Computed values

PtHfO4 in Pmn2_1 was studied in DFT (r2SCAN), where its magnetization M equals 0.00 μ_B/atom.